DyRu2B [Pnma]; r²SCAN; unit-cell volume (Z = 4) 237.6 Å³